Within r²SCAN + spin-orbit coupling, hole-type charge carriers in Ca₄BiAsO (I4mm, #107) is found to have a (PF/τ)_max (300 K) of 3.7 ×10¹⁰ W/(m K² s), a (PF/τ)_max (600 K) of 10 ×10¹⁰ W/(m K² s) and a (PF/τ)_max (900 K) of 20 ×10¹⁰ W/(m K² s).

Ni₆ZnGe (P6̄m2, #187) was studied in r²SCAN (remark: metallic, and in good metals electrons carry most of the heat), where its Pugh's ratio B/G equals 2.56, its P-wave velocity VP equals 5.76 km/s, its transverse sound velocity equals 2.92 km/s, its average sound velocity equals 3.27 km/s, its Debye temperature equals 437 K and its minimum phonon thermal conductivity equals 1.3 W/(m K).

Ba₂Ca₂P₂O (I4/mmm, #139) was studied in HSE06 + spin-orbit coupling, where its thermopower S (undoped, a direction, 600 K) equals -174 μV K⁻¹, its thermopower S (undoped, a direction, 900 K) equals -176 μV K⁻¹, its Seebeck tensor component Scc at 600 K without doping equals -211 μV K⁻¹ and its Seebeck tensor component Scc at 900 K without doping equals -167 μV K⁻¹.

The (010) surface of Zr3MoC2N2 (Cm) (8.0 Å film) was studied in r²SCAN+SOC (remark: doubtful: it includes the strain energy of another functional's geometry), where its specific surface energy equals 2.74 J/m2.